Calculated properties

| formula | space group | method | result |
|---|---|---|---|
| AlPt2La | R-3m | r2SCAN+SOC | unit cell volume (hexagonal axes, 12 atoms) 250.5 Å³ |
| HfSnO3 | R3m | DFT (LDA) | unit cell volume (hexagonal axes) 203.8 Å³; number of formula units Z 3 |
| BiSeO2 | P4/nmm | r2SCAN+rVV10 | unit cell volume (8 atoms) 133.3 Å³; volume per atom 16.66 Å³ |
| Y2RhZn | P21/m | DFT (r2SCAN) | unit cell volume (Z = 2) 178.1 Å³ |
| InPt2KS6 | C2/m | DFT (r2SCAN) | unit cell volume 520.8 Å³; number of atoms in the cell 20 |
| ZnPt6Fe | P4/mmm | DFT (r2SCAN) | unit cell volume (Z = 1) 117.7 Å³ |
| Ta3SiC | Cmcm | DFT (r2SCAN) | unit cell volume (20 atoms) 283.2 Å³; volume per atom 14.16 Å³ |
| Cu2Pt5Mn3 | P4/m | DFT (r2SCAN) | unit cell volume (Z = 2) 284.2 Å³ |
| La2Co2S5 | P21/c | r2SCAN+rVV10 | unit cell volume (Z = 8) 1459 Å³ |
| Ni2CoSr | R-3m | DFT (PBEsol) | unit cell volume (hexagonal axes) 214.1 Å³; number of formula units Z 3 |
| CoP2O7 | P21/c | r2SCAN+U | unit cell volume (40 atoms) 456.4 Å³; volume per atom 11.41 Å³ |
| Hf2CoGe | P21/m | HISS | unit cell volume (Z = 2) 137.4 Å³ |
| Lu2O3 | Pbcn | DFT (r2SCAN) | unit cell volume 263.0 Å³; number of formula units Z 4; volume per atom 13.15 Å³ |
| IrPdO4 | P2/m | DFT (r2SCAN) | unit cell volume 64.14 Å³; number of formula units Z 1 |
| Sr2SeTe | P4/mmm | DFT (LDA) | unit cell volume 128.3 Å³; number of formula units Z 1 |
| Si3GeP4Br4 | C2 | rev-vdW-DF2 | unit cell volume 656.5 Å³; number of formula units Z 2 |